Calculated properties

Pt3 Sb1 (Cmmm) by DFT-r2SCAN -> states at the Fermi level 0.60 per eV per atom